Computed values

## TaVP (Pnma, #62)
r2SCAN results
electric field gradient V_zz at Ta: -4.88 ×10²¹ V/m²
electric field gradient asymmetry η at the tantalum nucleus: 0.81
magnitude of the Ta quadrupole coupling constant: 374 MHz
highest Ta NQR frequency: 74.6 MHz
electric field gradient V_zz at V: -2.13 ×10²¹ V/m²
electric field gradient asymmetry η at the vanadium nucleus: 0.49

## Ca2PdAl12 (P4/nbm, #125)
r2SCAN results
electric field gradient V_zz at Ca: 0.99 ×10²¹ V/m²
electric field gradient asymmetry η at the calcium nucleus: 0.54
magnitude of the Ca quadrupole coupling constant: 0.975 MHz
highest Ca NQR frequency: 0.203 MHz
electric field gradient V_zz at Pd: 0.49 ×10²¹ V/m²
electric field gradient asymmetry η at the palladium nucleus: 0.00

## SmNiP (P63/mmc, #194)
r2SCAN results
electric field gradient V_zz at Ni: 5.84 ×10²¹ V/m²
electric field gradient asymmetry η at the nickel nucleus: 0.00
magnitude of the Ni quadrupole coupling constant: 22.9 MHz
highest Ni NQR frequency: 11.4 MHz
electric field gradient V_zz at P: -0.75 ×10²¹ V/m²
electric field gradient asymmetry η at the phosphorus nucleus: 0.00

## Zr2NiGa3 (Cm, #8)
r2SCAN results
electric field gradient V_zz at Ni: -1.83 ×10²¹ V/m²
electric field gradient asymmetry η at the nickel nucleus: 0.38
magnitude of the Ni quadrupole coupling constant: 7.15 MHz
highest Ni NQR frequency: 3.66 MHz

## LaCu5Ga2 (Immm, #71)
r2SCAN results
electric field gradient V_zz at La: -11.3 ×10²¹ V/m²
electric field gradient asymmetry η at the lanthanum nucleus: 0.03
magnitude of the La quadrupole coupling constant: 56.1 MHz
highest La NQR frequency: 12.0 MHz
electric field gradient V_zz at Ga: -5.46 ×10²¹ V/m²
electric field gradient asymmetry η at the gallium nucleus: 0.07

## CuAu (Pmma)
r2SCAN results
electric field gradient V_zz at Cu: 0.59 ×10²¹ V/m²
electric field gradient asymmetry η at the copper nucleus: 0.04
magnitude of the Cu quadrupole coupling constant: 3.14 MHz
highest Cu NQR frequency: 1.57 MHz

## Sc2FeGeC (P4/mmm)
r2SCAN results
electric field gradient V_zz at Sc: -8.89 ×10²¹ V/m²
electric field gradient asymmetry η at the scandium nucleus: 0.15
magnitude of the Sc quadrupole coupling constant: 47.3 MHz
highest Sc NQR frequency: 10.1 MHz
electric field gradient V_zz at Fe: -9.42 ×10²¹ V/m²
electric field gradient asymmetry η at the iron nucleus: 0.16

## Li3MnV(PO4)3 (P-1, #2)
r²SCAN+U results
electric field gradient V_zz at Mn: 1.85 ×10²¹ V/m²
electric field gradient asymmetry η at the manganese nucleus: 0.26
magnitude of the Mn quadrupole coupling constant: 14.7 MHz
highest Mn NQR frequency: 4.36 MHz
electric field gradient V_zz at V: 7.56 ×10²¹ V/m²
electric field gradient asymmetry η at the vanadium nucleus: 0.14

## RbNiMnS3 (P21/m, #11)
r2SCAN results
electric field gradient V_zz at Rb: -5.29 ×10²¹ V/m²
electric field gradient asymmetry η at the rubidium nucleus: 0.84
magnitude of the Rb quadrupole coupling constant: 17.1 MHz
highest Rb NQR frequency: 9.48 MHz
electric field gradient V_zz at Mn: -1.14 ×10²¹ V/m²
electric field gradient asymmetry η at the manganese nucleus: 0.27

## Ca4Au3Sn (Pmm2, #25)
r2SCAN results
electric field gradient V_zz at Sn: 14.3 ×10²¹ V/m²
electric field gradient asymmetry η at the tin nucleus: 0.39

## TiNi9Al2 (P4/mmm, #123)
r2SCAN results
electric field gradient V_zz at Ti: 0.33 ×10²¹ V/m²
electric field gradient asymmetry η at the titanium nucleus: 0.00
magnitude of the Ti quadrupole coupling constant: 1.96 MHz
highest Ti NQR frequency: 0.420 MHz
electric field gradient V_zz at Al: -0.04 ×10²¹ V/m²

## CsKAu2Te2 (P-3m1, #164)
r²SCAN+rVV10 results
electric field gradient V_zz at Cs: -7.06 ×10²¹ V/m²
electric field gradient asymmetry η at the cesium nucleus: 0.00
magnitude of the Cs quadrupole coupling constant: 0.585 MHz
highest Cs NQR frequency: 0.125 MHz
electric field gradient V_zz at K: -0.29 ×10²¹ V/m²
electric field gradient asymmetry η at the potassium nucleus: 0.00